First-principles data

Calculations on MnFe2 (Cmmm, no. 65) with PET-OMat-S (machine-learned potential) yield a unit cell volume of 134.7 Å³ and a number of formula units Z of 4.
Calculations on Sr3AlN3 (P6_3/m, no. 176) with PET-OMat-S+D3(BJ) (machine-learned potential) yield a unit cell volume of 264.7 Å³ and a number of atoms in the cell of 14.
Calculations on Nd3FeCo8Cd6 (Cmmm, no. 65) with DFT-PBE yield a unit cell volume (36 atoms) of 644.0 Å³.
With SevenNet-l3i5 (machine-learned potential), we obtain for CsRu2As2 (I4/mmm, no. 139) a unit cell volume (Z = 2) of 249.8 Å³.
With DFT-PBE, we obtain for delta-Ni2Al3 (P-3m1) a unit cell volume (Z = 1) of 69.40 Å³.
Calculations on ReFeP (Pnma, no. 62) with DFT-r2SCAN yield a unit cell volume (12 atoms) of 163.7 Å³.
Calculations on La2CrO4 (I4/mmm, no. 139) with SevenNet-l3i5 (machine-learned potential) yield a unit cell volume of 203.0 Å³ and a number of atoms in the cell of 14.
With DFT-HSE06, we obtain for CsRbCu2SSe (Amm2) a unit cell volume of 414.4 Å³, a number of formula units Z of 2 and a volume per atom of 34.54 Å³.
Calculations on Ge3Sn (Fm-3m, no. 225) with GFN1-xTB (tight binding) yield a unit cell volume of 290.8 Å³ and a number of formula units Z of 4.
Calculations on CoPd (Pmma, no. 51) with MEAM (force field) yield a unit cell volume (4 atoms) of 51.51 Å³.
Calculations on InAlPAs (R3m, no. 160) with GFN1-xTB (tight binding) yield a unit cell volume (hexagonal axes) of 283.0 Å³ and a number of formula units Z of 3.
Calculations on VNbGe4 (C2/m, no. 12) with r2SCAN+SOC yield a unit cell volume of 184.9 Å³ and a number of formula units Z of 2.
Calculations on MgCd2SSe2 (Immm, no. 71) with PBEsol0+SOC yield a unit cell volume (Z = 2) of 247.6 Å³ and a volume per atom of 20.63 Å³.
With MACE-MPA-0 (machine-learned potential), we obtain for Mo2TiZr2N5 (R3m, no. 160) a unit cell volume (hexagonal axes, Z = 3) of 331.2 Å³.
With SevenNet-0 (machine-learned potential), we obtain for SrSnF6 (Immm) a unit cell volume (Z = 2) of 342.5 Å³.
Calculations on CuMg2InS4 (I-42m, no. 121) with DFT-r2SCAN yield a unit cell volume of 351.0 Å³ and a number of atoms in the cell of 16.
Calculations on Ta2CSeTe (P3m1, no. 156) with DFT (LDA) yield a unit cell volume (5 atoms) of 86.93 Å³ and a volume per atom of 17.39 Å³.
Calculations on Zn3AlCrN4 (P1, no. 1) with DFT-r2SCAN yield a unit cell volume of 840.2 Å³, a number of atoms in the cell of 72 and a volume per atom of 11.67 Å³.
Calculations on CaAgAs2 (P4/nmm, no. 129) with DFT-PBEsol yield a unit cell volume of 163.8 Å³ and a number of atoms in the cell of 8.
Calculations on tetraphosphorus hexasulfide (P2_1/m, no. 11) with r2SCAN+D4 yield a unit cell volume of 477.0 Å³, a number of atoms in the cell of 20 and a volume per atom of 23.85 Å³.
With PET-OMat-S (machine-learned potential), we obtain for Ti4CN3 (C2/m, no. 12) a unit cell volume of 156.2 Å³ and a number of formula units Z of 2.
Calculations on GaN (P63/mmc) with DFT-PBEsol yield a unit cell volume of 38.56 Å³ and a number of formula units Z of 2.
Calculations on Mg2GeTe4 (I-42m, no. 121) with MACE-MPA-0 (machine-learned potential) yield a unit cell volume of 502.9 Å³, a number of atoms in the cell of 14 and a volume per atom of 35.92 Å³.
Calculations on InGeTe (R-3m, no. 166) with rev-vdW-DF2 yield a unit cell volume (hexagonal axes) of 570.1 Å³ and a number of formula units Z of 6.
Calculations on MgHgZnCdS4 (Cm, no. 8) with DFT-PBEsol yield a unit cell volume of 365.6 Å³ and a number of formula units Z of 2.
With SevenNet-0 (machine-learned potential), we obtain for Mn2FePb (P4/mmm) a unit cell volume of 62.76 Å³, a number of atoms in the cell of 4 and a volume per atom of 15.69 Å³.
Calculations on ordered In0.75Ga0.25P (P-43m, no. 215) with CHGNet 0.3.0 (machine-learned potential) yield a unit cell volume of 196.0 Å³, a number of atoms in the cell of 8 and a volume per atom of 24.51 Å³.
Calculations on Ba6ZnHf(BO3)6 (R-3) with DFT-r2SCAN yield a unit cell volume (hexagonal axes) of 1315 Å³ and a number of formula units Z of 3.
With DFT-PBEsol, we obtain for FeNi2 (P-62m, no. 189) a unit cell volume of 96.68 Å³, a number of formula units Z of 3 and a volume per atom of 10.74 Å³.
Calculations on La3As2S (Immm, no. 71) with DFT-r2SCAN yield a unit cell volume of 340.4 Å³, a number of formula units Z of 2 and a volume per atom of 28.37 Å³.
Calculations on LaRu2Si2 (I4/mmm) with optB88-vdW yield a unit cell volume (10 atoms) of 180.0 Å³ and a volume per atom of 18.00 Å³.
Calculations on Co2SiGe (Pmc2_1, no. 26) with DFT-PBE yield a unit cell volume of 99.51 Å³ and a number of formula units Z of 2.